| crystal | symmetry | theory | nearest neighbours (Cr–F) [Å] | nearest neighbours (Mg–F) [Å] | nearest neighbours (Ba–F) [Å] |
|---|---|---|---|---|---|
| CrMgBaF₇ | P2₁/c | r2SCAN+U | 1.87 | 1.89 | 2.59 |